Calculated properties

YLu$_3$Sb$_2$Te$_2$ (Cm) by DFT (PBEsol) => cell volume V 434.9 Å³, number of atoms in the cell 16
molybdenum rhenium phosphide (Mo$_4$ReP$_5$) (P$\bar{6}$m2) by r2SCAN meta-GGA => volume of the conventional unit cell 143.4 Å³, number of atoms in the cell 10